Formula, Space group, System, Functional, Remark, Result
orthorhombic NbSi, Cmcm, -, DFT-r2SCAN, -, average QTAIM atomic volume of Nb 14.6 Å^3; average QTAIM atomic volume of Si 16.1 Å^3
orthorhombic Ca2MgAs2, Cmc21, "Al substitutional on Mg, in the growth limit that most favours this defect", r²SCAN+rVV10 with HSE06 band edges, -, formation energy for E_F in the middle of the band gap 0.13 eV
RbNa2In3Br6, C2/m, -, r²SCAN+rVV10, -, closest Na–Br contact distance 2.84 Å; closest In–Br contact distance 2.96 Å; closest Rb–Br contact distance 3.29 Å
RuAl2, I4/mmm, -, DFT-r2SCAN, -, imaginary part of the interband dielectric function at 3 eV 24; imaginary part of the interband dielectric function at 5 eV 14
AgCu3Al3, R3m, -, DFT (LDA), -, electronic density of states near the Fermi level (within about 0.2 eV) 0.334 states/eV per atom
PdNiO2, R-3m, -, MACE-MPA-0 (machine-learned potential), -, frequency of the lowest Γ-point optical mode (negative values denote imaginary frequencies) 110.1 1/cm
triclinic Zn3CdBi2P2N8, P1, -, DFT-PBEsol, doubtful, reciprocal of the direction-averaged inverse hole effective mass 0.563 m0
monoclinic CaCoO3, C2/c, -, r²SCAN+U, -, formation enthalpy -1.88 eV/atom
monoclinic C12H8AuN5O3, C2, -, HISS+SOC, -, calculated energy band gap 3.05 eV
double perovskite Sr2CaWO6, P21/c, Pm substitutional on Ca, r²SCAN with HSE06 band edges, further charges may be stable, non-4f unpaired-electron count for net charge +1 0.00; non-4f unpaired-electron count for net charge 0 1
normal spinel dimagnesium titanate, -, Li substitutional on Mg, r²SCAN with HSE06 band edges, further charges may be stable, zero-phonon line energy E_ZPL for capture of an electron by the defect with charge 0 4.99 eV; E_rel (e⁻ capture at q = 0) 1.07 eV; mean phonon energy ħω for electron capture at q = 0 73 meV; lower bound on the electron–phonon coupling strength (Huang–Rhys S) for electron capture at defect charge 0 14.7; classical electron capture barrier for charge state 0 3.60 eV; PL band maximum ħω_max for radiative capture of a CBM electron in charge state 0 3.92 eV
hexagonal ReB, P-6m2, -, DFT-r2SCAN, -, modulus of elasticity in shear 246 GPa; tensile modulus 602 GPa
GaN(000-1)/Pt5Ga3 interface, -, -, DFT-r2SCAN, -, areal energy density of the interface 1.12 J m-2
chalcopyrite magnesium silicon arsenide, I-42d, -, HSE06+SOC, -, 900 K thermoelectric power (TEP) without doping -294 μV/K
sinoite (disilicon dinitride oxide), -, Al substitutional on Si complexed with a N vacancy, PBE0, Al_Si–v_N can rearrange into a lower defect; v_N can rearrange into a lower defect, binding energy of the complex (positive if bound) for Al(Si)′ + V(N)^• -> (Al(Si)–V(N))^× 1.75 eV; binding energy of the complex (positive if bound) for Al(Si)′ + V(N)′ -> (Al(Si)–V(N))′′ -0.57 eV
P42/mnm ZnF2(101) on P21 Te2O5(001), -, -, r²SCAN+rVV10 with HSE06 band edges, -, valence band lineup (ZnF2 measured from Te2O5) -1.27 eV; conduction band lineup (ZnF2 measured from Te2O5) 1.54 eV
cubic TiNiIrGa, F-43m, 193Ir Mössbauer effect, DFT-r2SCAN, -, chemical isomer shift of Ir relative to iridium metal 0.93 mm/s
In0.89Hf0.11O1.555 glass, -, -, r²SCAN+rVV10, a learned potential made the glass, Born effective charge averaged over Hf atoms 4.86 e; Born effective charge averaged over In atoms 3.25 e; Born effective charge averaged over O atoms -2.21 e
c-BN(001)/ZrGe interface, -, -, DFT-r2SCAN, -, areal energy density of the interface 2.34 J m-2
orthorhombic Sc2HfFe, Pnma, -, DFT-r2SCAN, -, antiferromagnetic-to-paramagnetic transition temperature 158 K; MFA critical temperature T_c 210 K; Curie–Weiss θ -62 K; energy span of the magnon dispersion 86 meV; spin-wave velocity v_sw (maximum) 31 km/s; smallest spin wave velocity 13 km/s
tetragonal Ta5Tc4Os, P4/mmm, -, DFT-r2SCAN, -, imaginary part of the interband dielectric function at 0.5 eV 37; imaginary part of the interband dielectric function at 0.75 eV 18; imaginary part of the interband dielectric function at 1 eV 14; imaginary part of the interband dielectric function at 1.25 eV 15; imaginary part of the interband dielectric function at 1.5 eV 18; imaginary part of the interband dielectric function at 2 eV 35
tetragonal CoPt(101)/cubic LaZn(111) junction, -, -, r²SCAN+rVV10, -, work of separation 3.20 J m-2; shortest interfacial contact distance 2.30 Å; ΔΦ (CoPt relative to LaZn) 2.63 eV
monoclinic Cu2HfSeS2, C2/m, -, r²SCAN+SOC, "The undoped crystal's own electrons and holes change the coefficient by 10 μV/K or more up to 10¹⁹ per cm³ at 900 K, and the second set's often at heavier doping and lower temperature too. Those values hang on the gap, and on giving electrons and holes the same relaxation time. r2SCAN usually makes a gap too narrow", intrinsic conductivity normalised by the relaxation time τ at 600 K 0.00091 ×10¹⁸ per Ω m s; intrinsic conductivity normalised by the relaxation time τ at 900 K 0.033 ×10¹⁸ per Ω m s
P-3m1 Hf2N2S(0001) on P-3m1 CaZn2P2(0001), -, -, r²SCAN+rVV10 with HSE06 band edges, -, valence band lineup (Hf2N2S measured from CaZn2P2) -0.93 eV; conduction band lineup (Hf2N2S measured from CaZn2P2) -0.68 eV
tetragonal Mg2HfTiRh4, P4/mmm, -, DFT-r2SCAN, -, reflectance at 450 nm 49 %; reflectance at 550 nm 36 %; reflectance at 633 nm 50 %; reflectance at 650 nm 54 %
tetragonal MgTi5Mn4, P4/mmm, -, DFT-r2SCAN, -, magnetic moment per atom 0.18 Bohr magnetons per atom
hexagonal Cs2SnGe3O9, P63/m, temp. 600 K, DFT-r2SCAN, -, 50% thermal conductivity accumulation frequency at 100 nm grain size 47 1/cm; 90% thermal conductivity accumulation frequency at 100 nm grain size 274 1/cm
trigonal silver(I) dicyanamide, P3121, -, r²SCAN+rVV10, -, hole effective mass in the ab plane 4.6 m0; hole mass parallel to the c-axis 4.2 m0
tetragonal AgCuCdSiSe4, I-4, electrons in the conduction band, r²SCAN+SOC, "The undoped crystal's own electrons and holes change the coefficient by 10 μV/K or more up to 10¹⁸ per cm³ at 900 K, and the second set's often at heavier doping and lower temperature too. Those values hang on the gap, and on giving electrons and holes the same relaxation time. r2SCAN usually makes a gap too narrow. HSE06 gives these bands a gap of 1.32 eV", thermoelectric power (TEP) at 600 K with doping of 1e+18 per cubic centimetre -311 μV/K; thermoelectric power (TEP) at 600 K with doping of 1e+19 per cubic centimetre -140 μV/K; thermoelectric power (TEP) at 600 K with doping of 1e+20 per cubic centimetre -48 μV/K
monoclinic MgVCl4, P2/m, -, r²SCAN+SOC, -, orbital magnetic moment of vanadium with spins along the a axis -0.022 μB
C7H11N3O2S, P-1, -, r²SCAN+rVV10, -, conduction-band effective mass 5.70 m0
cubic CsBr(110)/trigonal PtS2(0001) junction, -, -, r²SCAN+rVV10, -, work of separation 0.249 J m-2; shortest interfacial contact distance 3.45 Å; interfacial dipole -0.433 eV